{"formula": "Pd₇Ir intermetallic", "sg": "Fm-3m", "xc": "MACE-MPA-0 (machine-learned potential)", "unit cell volume [Å³]": 485.1, "number of atoms in the cell": 32}
{"formula": "YFeB", "sg": "P4/nmm", "xc": "PET-OMat-S (machine-learned potential)", "cell volume [Å³]": 95.97, "number of formula units Z": 2}